Computed values

According to rVV10, higher manganese silicide Mn15Si26 has a spin moment of Mn of 0.08 μB.